Calculated properties

Q: What does DFT-r2SCAN give for RbBa4F10 (I4/mmm)?
A: The N_5d(E_F) of Ba in states/(eV·Ba atom) is 0.005 and the N_2p(E_F) of F in states/(eV·F atom) is 0.48.

Task: estimate the r²SCAN+rVV10 result for La4CBi2 (I4/mmm).
Answer: N_5d(E_F) of La in states/(eV·La atom) 1.07, N_4f(E_F) of La in states/(eV·La atom) 0.13, N_2p(E_F) of C in states/(eV·C atom) 0.16, N_6s(E_F) of Bi in states/(eV·Bi atom) 0.010 and N_6p(E_F) of Bi in states/(eV·Bi atom) 0.11

Task: estimate the DFT-r2SCAN result for LaAu9Bi2 (R-3m).
Answer: N_5d(E_F) of La in states/(eV·La atom) 1.09, N_4f(E_F) of La in states/(eV·La atom) 0.11, N_5d(E_F) of Au in states/(eV·Au atom) 0.094, N_6s(E_F) of Bi in states/(eV·Bi atom) 0.020 and N_6p(E_F) of Bi in states/(eV·Bi atom) 0.49

Task: estimate the DFT-r2SCAN result for MgWNi6 (P4/mmm).
Answer: N_5d(E_F) of W in states/(eV·W atom) 0.41 and N_3d(E_F) of Ni in states/(eV·Ni atom) 0.12

Q: What does DFT-r2SCAN give for CaPtSn (Pnma)?
A: The N_3d(E_F) of Ca in states/(eV·Ca atom) is 0.26, the N_5d(E_F) of Pt in states/(eV·Pt atom) is 0.19, the N_5s(E_F) of Sn in states/(eV·Sn atom) is 0.039 and the N_5p(E_F) of Sn in states/(eV·Sn atom) is 0.49.

Q: What does DFT-r2SCAN give for AgAu4Sn (C2/m)?
A: The N_4d(E_F) of Ag in states/(eV·Ag atom) is 0.060, the N_5d(E_F) of Au in states/(eV·Au atom) is 0.081, the N_5s(E_F) of Sn in states/(eV·Sn atom) is 0.13 and the N_5p(E_F) of Sn in states/(eV·Sn atom) is 0.48.

Q: What does DFT-r2SCAN give for Sc3CoAg (Fmmm)?
A: The N_3d(E_F) of Sc in states/(eV·Sc atom) is 0.69, the N_3d(E_F) of Co in states/(eV·Co atom) is 0.22 and the N_4d(E_F) of Ag in states/(eV·Ag atom) is 0.059.

Task: estimate the DFT-r2SCAN result for Cu5Al (Cmmm).
Answer: N_3d(E_F) of Cu in states/(eV·Cu atom) 0.096 and N_3p(E_F) of Al in states/(eV·Al atom) 0.43

Q: What does DFT-r2SCAN give for Y5ScPd6 (Immm)?
A: The N_4d(E_F) of Y in states/(eV·Y atom) is 0.67, the N_3d(E_F) of Sc in states/(eV·Sc atom) is 0.71 and the N_4d(E_F) of Pd in states/(eV·Pd atom) is 0.17.

Q: What does DFT-r2SCAN give for NbNi2Pt6 (C2/m)?
A: The N_4d(E_F) of Nb in states/(eV·Nb atom) is 0.41, the N_3d(E_F) of Ni in states/(eV·Ni atom) is 0.95 and the N_5d(E_F) of Pt in states/(eV·Pt atom) is 0.52.

Task: estimate the DFT-r2SCAN result for La3Ni2Ge7 (Cmmm).
Answer: N_5d(E_F) of La in states/(eV·La atom) 0.34, N_4f(E_F) of La in states/(eV·La atom) 0.082, N_3d(E_F) of Ni in states/(eV·Ni atom) 0.34, N_4s(E_F) of Ge in states/(eV·Ge atom) 0.043 and N_4p(E_F) of Ge in states/(eV·Ge atom) 0.24

Task: estimate the DFT-r2SCAN result for Ti10CrBi4Sb (I422).
Answer: N_3d(E_F) of Ti in states/(eV·Ti atom) 1.07, N_3d(E_F) of Cr in states/(eV·Cr atom) 0.62, N_6s(E_F) of Bi in states/(eV·Bi atom) 0.007, N_6p(E_F) of Bi in states/(eV·Bi atom) 0.076, N_5s(E_F) of Sb in states/(eV·Sb atom) 0.010 and N_5p(E_F) of Sb in states/(eV·Sb atom) 0.071

Q: What does DFT-r2SCAN give for Mo (Pm-3n)?
A: The N_4d(E_F) of Mo in states/(eV·Mo atom) is 0.47.

Task: estimate the DFT-r2SCAN result for Mg3Pd4Bi (R-3m).
Answer: N_4d(E_F) of Pd in states/(eV·Pd atom) 0.16, N_6s(E_F) of Bi in states/(eV·Bi atom) 0.068 and N_6p(E_F) of Bi in states/(eV·Bi atom) 0.40

Task: estimate the DFT-r2SCAN result for RhAu4Zn5 (P4/mmm).
Answer: N_4d(E_F) of Rh in states/(eV·Rh atom) 0.42, N_5d(E_F) of Au in states/(eV·Au atom) 0.059 and N_3d(E_F) of Zn in states/(eV·Zn atom) 0.007

Task: estimate the DFT-r2SCAN result for BaScPt2Zn (I-4m2).
Answer: N_5d(E_F) of Ba in states/(eV·Ba atom) 0.65, N_3d(E_F) of Sc in states/(eV·Sc atom) 0.78, N_5d(E_F) of Pt in states/(eV·Pt atom) 0.14 and N_3d(E_F) of Zn in states/(eV·Zn atom) 0.009